Simulation summary

PBEsol predicts that BaLaGeSn (Amm2) has a volume of the unit cell of 251.2 Å³ and a number of atoms in the cell of 8.